Computed values

Compound & Space group & Case & Method & Result \\
\hline
Bi3SbTe6 & P21/m & hole transport & HSE06 + spin-orbit coupling & thermopower S with 1e+19 carriers/cm³ at 600 K 383 μV K⁻¹; thermopower S with 1e+20 carriers/cm³ at 600 K 221 μV K⁻¹; thermopower S with 1e+21 carriers/cm³ at 600 K 76 μV K⁻¹ \\
LiCu2Pd2In & P-4m2 & superlattice period 2 + 2 & DFT-PBEsol & formation energy per atom -0.21 eV/atom \\
YIn3O6 & Pcca & - & DFT-r2SCAN & net spin moment 0.00 μB per atom \\
Cs2LiBiI6 & Fm-3m & - & DFT-PBEsol & formation energy per atom -1.24 eV/atom \\